Task: estimate the r2SCAN result for Li2CuH in R-3m, #166.
Answer: total spin moment 0.00 μB/formula unit

Task: estimate the vdW-DF-cx result for 1T-TaS2.
Answer: total spin moment 0.00 μB/formula unit